Within r²SCAN, PbGe7SeTe7 (Cm) (-1.5% uniaxial strain along [100]) is found to have a maximum distance from Pb to its first-shell neighbors of 3.372 Å and a mean lateral strain ε_lat of 0.275 %.
Pb3SnS4 (Amm2) (+1.6% biaxial strain in the (001) plane) was studied in r2SCAN+rVV10, where its maximum distance from Pb to its first-shell neighbors equals 3.032 Å and its lattice strain perpendicular to the (001) planes equals -0.730 %.